trigonal Nb₂MgCO₂ (P-3m1) | r2SCAN, for its lowest face | specific surface energy 1.28 J m⁻² | electron work function 2.69 eV